Task: estimate the r2SCAN + spin-orbit coupling result for holes in Y2(CN2)3 [C2/m].
Answer: Seebeck coefficient α for a doping density of 1e+18/cm³ at 600 K 713 μV K⁻¹, Seebeck coefficient α for a doping density of 1e+19/cm³ at 600 K 514 μV K⁻¹, Seebeck coefficient α for a doping density of 1e+20/cm³ at 600 K 318 μV K⁻¹ and Seebeck coefficient α for a doping density of 1e+21/cm³ at 600 K 136 μV K⁻¹

Task: estimate the r²SCAN result for As8AuNi3 [R-3] (remark: metallic, and in good metals electrons carry most of the heat).
Answer: bulk/shear modulus ratio 1.64, longitudinal acoustic velocity 5.22 km s⁻¹, S-wave velocity V_S 3.03 km s⁻¹, mean acoustic wave velocity 3.36 km s⁻¹, characteristic Debye temperature Θ 391 K and lower limit of lattice thermal conductivity 0.96 W/(m·K)

Q: What does r2SCAN+U give for LaCu3Co4O12 [Im-3] (at 300 K)?
A: The κ_lat without phonon-isotope scattering is 28 W/(m·K), the volumetric heat capacity at constant volume is 3.24 MJ/(m³ K), the specific-heat-weighted anharmonic phonon linewidth in percent of frequency is 0.72 and the 100 × F_cubic/F_harmonic at classical thermal displacements is 13.

Q: What does r2SCAN+U+rVV10 give for I3RbTi [C2/m]?
A: The effective hole mass along a direction tilted 2° from the normal to the b–c plane is 3.7 m_0, the valence-band hole effective mass at an angle of 2° to c is 9.2 m_0 and the hole effective mass along the b axis is 10 m_0.

Task: estimate the r2SCAN+SOC result for SrCaCu2Ga2 [P-3m1].
Answer: V/N 22.0 Å³ per atom

Q: What does r²SCAN give for Mg2Ir5SnSi2 [P4/mbm]?
A: The V_zz at the Mg nucleus is 0.91 ×10²¹ V/m², the asymmetry parameter of the electric field gradient at Mg is 0.55, the Mg quadrupolar coupling constant C_Q (absolute value) is 4.36 MHz, the highest zero-field quadrupole resonance frequency of the Mg nuclei is 1.24 MHz, the V_zz at the Sn nucleus is 3.96 ×10²¹ V/m² and the asymmetry parameter of the electric field gradient at Sn is 0.00.

Q: What does r2SCAN shifted to the HSE06 gap give for Mg3CrN3 [P63/mmc]?
A: The refractive index n (λ → ∞) is 2.87, the electronic contribution to the dielectric constant is 8.26, the Δn(λ → ∞) is 1.022, the birefringence value (Δn) at λ = 589 nm is 4.264 and the photon energy at which the direct absorption coefficient reaches 1 μm⁻¹ is 1.64 eV.

Q: What does evGW0@PBEsol give for AlBiSe [Pnma]?
A: The calculated minimum direct energy gap is 1.473 eV and the median photon energy of the optical transitions is 4.196 eV.

Task: estimate the r²SCAN result for AmFrO8Se2 [P-1].
Answer: electron density-of-states effective mass 13 m_0, conduction-band effective DOS at 300 K 1.2e+21 per cm³, separation between the lowest conduction band and the next one of the same spin 1.73 eV, spin splitting between the conduction band edges 1.94 eV, hole effective mass 11 m_0 and hole DOS mass m_dh 8.7 m_0

Task: estimate the r2SCAN+U result for ZnCo4O8 [C2/m] (at 300 K).
Answer: κ_L along a 13 W/(m·K), κ_L along b 14 W/(m·K) and LTC along the c-axis 5.9 W/(m·K)

Task: estimate the GGA-PBEsol result for Mn3S4Sc [Pm-3m] (remark: not the ground state).
Answer: formation energy referenced to the Fm-3m phases of ScS and MnS -8.952 meV per atom, Poisson's ratio (Voigt–Reuss–Hill average) 0.249, longitudinal sound velocity v_l (polycrystalline) 5.435 km s⁻¹, aggregate shear-wave velocity V_S 3.141 km s⁻¹ and Debye temperature (elastic) 411.2 K

Q: What does r²SCAN give for AlInMg3 [Pnma]?
A: The real dielectric function ε_1(633 nm) is -37 and the Im(ε) at 633 nm is 22.